crystal	symmetry	system	theory	remark	result	experiment
ordered Ga0.5Sc0.5YN2	Cm, monoclinic	-	HSE06	-	volume 13 Å^3/atom	-
KCuO2	Cmcm	-	r²SCAN	-	shortest Cu–O distance 1.82 angstrom; shortest K–O distance 2.66 angstrom	-
AlInSn2Sr3	Imm2, orthorhombic	-	r²SCAN	-	bare plasma frequency ω_pl 2.35 eV; Fermi velocity v_F (rms) 5.02 ×10⁵ m/s; ρ_0λ product 46.4 ×10⁻¹⁶ Ω m²; min. plasma freq. 1.01 eV; plasma frequency along the direction where it is highest 2.87 eV; product of resistivity and electron mean free path along the most favourable axis 28.3 ×10⁻¹⁶ Ω m²	-
(100) BaGaO5Sb surface	C2/c, monoclinic	outermost layer O, subsurface O and BaGaSbO	r²SCAN	-	displacement of surface oxygen atoms away from the middle of the slab -0.27 angstrom	-
AlZr4	I4/m, tetragonal	-	r²SCAN	-	Zr–Zr nearest-neighbor distance 3.01 angstrom; shortest Zr–Al distance 3.09 angstrom	-
La4N2S3	Pnnm, orthorhombic	-	r²SCAN	-	ω_LO,max 535 cm^-1	-
ordered Mg0.25Hg0.25Zn0.5S	I-42m, tetragonal	Li_Mg, in the growth environment that most promotes this defect	r2SCAN with HSE06 band edges	-	E_form at the VBM (q = +1) 0.24 eV; E_form at the VBM (q = -1) 1.45 eV	-
FeIrVZn	F-43m, cubic	-	r²SCAN	-	ħω_p (intraband, unscreened) 2.21 eV; lowest bulk plasmon energy 15.68 eV; solar absorptance α_s (opaque) 40 %; daylight transmission at 10 nm thickness 15 %; mean imaginary part of the interband dielectric function from 800 to 2500 nm 47	-
Cr3O16P4Sb	Pm, monoclinic	-	r2SCAN+U	-	effective DOS N_v (T = 300 K) 1.4e+20 cm⁻³; separation of the two highest valence bands in the VBM spin channel 0.78 eV; absolute energy difference between the majority- and minority-spin VBMs 0.10 eV	-
C4H5NO3	P212121, orthorhombic	P = 1 GPa	r2SCAN+rVV10	doubtful	effective mass of electrons 6.61 m_e	-
CaCu6La2	P6/mmm, hexagonal	-	r²SCAN	-	shear modulus G 16.4 GPa; E-modulus 45.5 GPa; Poisson's ratio ν 0.39; calculated density 6.36 g/cm3; bulk modulus of elasticity 64.1 GPa; A^U 0.28	-
I4/mmm Pt2Si(101)/P42/mnm MoO2(001) interface	-	-	r2SCAN+rVV10	-	work of separation per unit area 1.33 J/m^2; minimum interfacial distance 2.53 angstrom; work function of Pt2Si minus that of MoO2 0.85 eV	-
AsF6Li	R-3, rhombohedral	S_F, in the growth environment that most promotes this defect	r2SCAN with HSE06 band edges	further charges may be stable	defect formation energy E^f for a mid-gap Fermi level 2.62 eV	-
bowieite (Rh2S3)	-	hole carriers	HSE06 + spin-orbit coupling	-	largest ratio of power factor to scattering time at room temperature 7.3 ×10¹⁰ W/(m K² s); largest ratio of power factor to scattering time at 600 K 24 ×10¹⁰ W/(m K² s); largest ratio of power factor to scattering time at 900 K 43 ×10¹⁰ W/(m K² s)	-
CoPa2S6	P21/c, monoclinic	-	r²SCAN	-	valence-band hole effective mass at an angle of 11° to a 1.6 m_e; hole effective mass at 11 degrees from the direction perpendicular to the ab plane 2.5 m_e; m_h* along b 2.7 m_e	-
K2LaS4Sm	P2/m, monoclinic	-	r2SCAN+rVV10	-	valence-band hole effective mass at an angle of 2° to a 0.85 m_e; m_h* along b 0.90 m_e; hole effective mass at 2 degrees from the direction perpendicular to the ab plane 3.5 m_e	-
spinel MnO4Rh2	-	-	r2SCAN+U	-	ratio of bulk modulus to shear modulus 3.74; speed of sound (longitudinal) 6.19 km/s; shear-wave speed c_s 2.75 km/s; Debye velocity 3.10 km/s; Debye temperature 409 K; minimum phonon thermal conductivity 1.3 W/(m K)	-
Dy2(SO3)2(SO4)·2H2O	C2/c, monoclinic	-	r2SCAN shifted to the HSE06 gap	4f levels left out	photon energy hν at the 1 per micron onset of direct absorption 6.88 eV; calculated absorption onset energy minus bandgap 0.07 eV; photon energy hν at the 10 per micron onset of direct absorption 7.01 eV; coefficient of direct absorption for 589 nm light 0.00 per μm; ideal solar conversion efficiency of a 0.5 micron thick PV cell without phonon-assisted absorption 0.0 %	-
S2Ti	R-3m, rhombohedral	Ti_i	r2SCAN+rVV10 with HSE06 band edges	further charges may be stable	(+1/0) defect level above the top of the valence band 0.65 eV; (+1/0) defect level below the bottom of the conduction band 0.00 eV	-
P-3m1 SrMg2N2(0001)/P63/mmc MoSe2(0001) heterojunction	-	-	r2SCAN+rVV10 with HSE06 band edges	-	valence band offset (SrMg2N2 relative to MoSe2) 0.357 eV; conduction band offset (SrMg2N2 relative to MoSe2) 1.90 eV	-
HK2	P-3m1, trigonal	-	phonons alone in r2SCAN, at 300 K	-	electronic mean free path ℓ at room temperature calculated with r²SCAN 42.3 nm	-
B1 BeO	-	-	r²SCAN	-	G_VRH 155.8 GPa; isotropic Young's modulus in the Voigt–Reuss–Hill (VRH) scheme 390.0 GPa; elastic stiffness constant C11 325.5 GPa; elastic stiffness constant C12 229.9 GPa; elastic stiffness constant C44 324.3 GPa	BeO (P63mc): shear modulus 145 GPa (ceramic, sample density 2.84 g/cm3, not fully dense), Young's modulus 345 GPa (sintered ceramic)
MoO8WZr	Cm, monoclinic	uniaxial ε_[010] = +1.5%, ε_⊥ = 0	HSE06	-	effective mass of electrons 0.83 m_e	-
TiSnPtSe6	P312	sheet, 1 layer	r2SCAN+rVV10	-	cleaving energy 0.3 J/m^2	-